Simulation summary

1. La5Si2P2 (Cmce, #64): r2SCAN+rVV10 total magnetic moment 0.66 μB per formula unit